First-principles data

We ran PBE on KLiHfN2 [P-4m2] and found that its unit-cell volume is 88.19 Å³ and its number of formula units Z is 1.
When Fe2In [P-3m1] is calculated with PET-OMat-S (machine-learned potential), the volume of the conventional unit cell is 44.35 Å³, the number of atoms in the cell is 3 and the volume per atom is 14.78 Å³.
We ran PBEsol on Ca2Rh6B [Fm-3m] and found that its cell volume V is 527.8 Å³ and its number of formula units Z is 4.
We ran PBE on Lu3Co3Bi4 [I-43d] and found that its unit cell volume (40 atoms) is 892.0 Å³.
When LaLuSe3 [Cmcm] is calculated with r2SCAN+rVV10, the cell volume (20 atoms) is 530.0 Å³.
When MnNi3N [P4/mmm] is calculated with SevenNet-l3i5 (machine-learned potential), the unit cell volume is 53.07 Å³ and the number of atoms in the cell is 5.
When Co2PdPt [P-1] is calculated with PET-OMat-S (machine-learned potential), the unit cell volume is 107.2 Å³ and the number of formula units Z is 2.
We ran r2SCAN on Hf2Zn3Al3 [Pmmm] and found that its volume of the conventional unit cell is 129.8 Å³, its number of atoms in the cell is 8 and its volume per atom is 16.23 Å³.
We ran r2SCAN+U on Mg3Ni5O8 [R-3m] and found that its unit cell volume (hexagonal axes, 48 atoms) is 443.0 Å³.
We ran HSE06 on NaP3O8 [C2/m] and found that its unit cell volume is 274.8 Å³ and its number of formula units Z is 2.
We ran PBEsol on Ti2WNiSi4 [Pm] and found that its cell volume (8 atoms) is 111.3 Å³ and its volume per atom is 13.91 Å³.
When VSi [P2_13] is calculated with rMS-RPBEl, the volume of the conventional unit cell (Z = 4) is 105.8 Å³ and the volume per atom is 13.22 Å³.